Calculated properties

| formula | symmetry | case | method | remark | result |
|---|---|---|---|---|---|
| C₉H₆O₂ | P1̄, #2 | - | r2SCAN+rVV10 | - | mean electron effective mass 4.40 m_e |
| CaMg₄Ge₂ (calcium magnesium germanide) | P4₂/mnm, #136 | - | r²SCAN | - | interband ε2 (0.5 eV) 37; interband ε2 (0.75 eV) 21; interband ε2 (1 eV) 19; interband ε2 (1.25 eV) 23; interband ε2 (1.5 eV) 22; interband ε2 (2 eV) 27 |
| Na₂AgF₆ (sodium silver fluoride) | P2₁/c, #14 | - | r²SCAN | - | electron mass (at 4° from the normal to the ab plane) 19 m_e |
| ScTlTe₂O₈ | P3̄m1, #164 | - | MACE-MPA-0 (machine-learned potential) | without LO-TO splitting | highest zone-center phonon frequency 844 cm-1 |
| Ba₄ZnGa₁₂Sn₄P₆ | I4̄3m, #217 | - | r²SCAN | - | net magnetic moment 0.00 μB/atom |
| In₃MoS₂ (indium molybdenum sulfide) | P6̄m2, #187 | - | r2SCAN+rVV10 | - | volume 22.1 Å³/atom |
| CsCuScBr6 | P1 | - | HSE06 | - | sizes of the largest moments within atomic spheres (Cu) 0.57 μB |
| AuGaSe₂O₈ | C2/m, #12 | - | r²SCAN | doubtful | hole mass (harmonic mean over directions) 4.573 m_e |
| Ca₅Bi₃F (calcium bismuth fluoride) | I4/mcm, #140 | vacant F site (Va_F) | r2SCAN+rVV10 with HSE06 band edges | further charges may be stable | unpaired electrons (charge 0) 1 |
| BaAg₂TiF₈ (barium silver titanium fluoride) | P2/m, #10 | under 4 GPa | r²SCAN | - | lowest optical phonon at the zone centre (negative if imaginary) 47.05 cm⁻¹; mean electronic relative permittivity 2.920; long-wavelength refractive index (mean over directions) 1.709 |
| YHgPb₂ intermetallic | P4/mmm, #123 | - | r²SCAN | - | computed band gap with spin-orbit coupling 0.00 eV |
| tolbachite (CuCl₂) | - | - | HSE06+D3 | - | computed band gap 2.86 eV |
| K₂CeThTe₄ (potassium cerium thorium telluride) | P2/m, #10 | - | r2SCAN+rVV10 | - | formation energy -1.52 eV/atom |
| Lu₃HfN₄ (lutetium hafnium nitride) | Pm3̄m, #221 | (100) facet | PBEsol | - | surface energy 1.42 J/m2 |
| MgTi₂O₅ (110) on top of Ca₃Ti₂O₇ (110) | - | - | r2SCAN+rVV10 | - | work of separation 1.46 J/m²; shortest distance across 1.85 Å; interface dipole 1.27 eV |
| Y₃Al₅O₁₂ (110) on top of tetragonal GeO₂ (100) | - | - | r2SCAN+rVV10 | - | shortest distance across 1.82 Å |
| CaLa₁₄Y intermetallic | P4/mmm, #123 | - | r²SCAN | - | net magnetic moment 0.00 μB/atom |
| HfO2 | Pmn21 | - | HSE06 | doubtful | hole mass (harmonic mean over directions) 2.910 m_e |
| cubic Y₂O₃ | Ia3̄, #206 | Ge–N complex (Ge_Y–N_O) | r²SCAN | - | transition level above valence band (+4/+3) 0.32 eV; transition level above valence band (+3/+1) 0.96 eV; transition level above valence band (+1/0) 1.38 eV; transition level above valence band (0/-2) 3.38 eV |
| K₂BaMnV₂O₈ | P3̄m1, #164 | - | AM05+U | - | net magnetic moment 0.36 μB/atom |
| Nb4ZnC2S | P-6m2 | - | r²SCAN | - | shear modulus 104 GPa; Young's modulus 261 GPa; Poisson ratio 0.26; density 7.25 g/cm³; hydrostatic bulk modulus 177 GPa; universal anisotropy index 0.38 |
| HfSiO₄ (101) on top of Si (110), lattice match 2 | - | - | r2SCAN+rVV10 | - | work of separation 0.976 J/m²; shortest distance across 1.75 Å; interface dipole -0.898 eV |
| Rb₃MnCl₆ (rubidium manganese chloride) | P2₁/c, #14 | - | r2SCAN+U+rVV10 | - | site moments (Mn) 3.77 μB |
| Mo3PtSe8 | R-3 | - | MACE-MPA-0 (machine-learned potential) | - | volume 19.4 Å³/atom |
| TaCo₄Rh intermetallic | F4̄3m, #216 | - | r²SCAN | - | log moment slope with log volume 0.99; hydrostatic bulk modulus 229 GPa |
| Mn5Fe | Cm | - | PBEsol | - | bulk modulus 315 GPa |
| Sm₃(BO₃)S₃ | P1̄, #2 | temp. 300 K | r²SCAN | - | frequency below which heat is carried in 100 nm grains (50%) 60 cm-1; frequency below which heat is carried in 100 nm grains (90%) 137 cm-1 |
| CuCrTaO₆ (copper chromium tantalum oxide) | P4₂nm, #102 | - | r2SCAN+U | - | electrons per atom (filled shells, O 2p) 4.9; band centre from the valence band top (filled shells, O 2p) -3.23 eV |
| Co₂FeSn intermetallic | P4/mmm, #123 | - | HSE06 | - | elastic constant C13 93.91 GPa; elastic constant C33 216.9 GPa; elastic constant C44 116.4 GPa; largest spin moment on one atom 3.356 μB; Poisson's ratio (Hill average) 0.232; longitudinal speed of sound in a polycrystal 5.330 km/s |
| CsSb4O6Br | P6/mmm | - | r2SCAN+rVV10 shifted to the HSE06 gap | - | onset of direct absorption at 1 per μm 4.10 eV; computed onset above band gap 0.33 eV; onset of direct absorption at 10 per μm 4.15 eV; direct absorption at 589 nm 0.00 per μm; efficiency of an ideal solar cell 0.5 μm thick by direct absorption 0.0 % |
| V₂Ni₃Pt₄ intermetallic | C2/m, #12 | - | r²SCAN | - | elastic constant (C11) 380 GPa; elastic constant (C12) 221 GPa; elastic constant (C13) 163 GPa; elastic constant (C22) 356 GPa; elastic constant (C23) 207 GPa; elastic constant (C33) 408 GPa |
| fcc Co (111) on top of BaTiF₆ (112̄0) | - | - | r2SCAN+rVV10 | this method failed a lab check: work of separation | work of separation 0.375 J/m² |